Calculated properties

Q: What does r²SCAN give for LiCa4F10 in No. 12?
A: The closest F–F contact distance is 1.92 Å, the closest Li–F contact distance is 1.93 Å and the closest Ca–F contact distance is 2.35 Å.

Q: What does r²SCAN give for Sc3HgN in No. 221?
A: The total magnetic moment per atom is 0.00 Bohr magnetons per atom.

Task: estimate the r²SCAN result for Sr4PtN in C2/c.
Answer: interband part of Im ε(ω) at a photon energy of 0.5 eV 25, interband part of Im ε(ω) at a photon energy of 0.75 eV 30, interband part of Im ε(ω) at a photon energy of 1 eV 15, interband part of Im ε(ω) at a photon energy of 1.25 eV 11, interband part of Im ε(ω) at a photon energy of 1.5 eV 8.6 and interband part of Im ε(ω) at a photon energy of 2 eV 5.8

Q: What does r2SCAN+rVV10 give for Ba3Ce2ThBi6 in No. 12?
A: The EFG Vzz (Th) is 3.70 ×10²¹ V/m², the η of the EFG at Th is 0.01, the magnitude of CQ(Th) is 278 MHz and the highest-frequency Th NQR line is 83.4 MHz.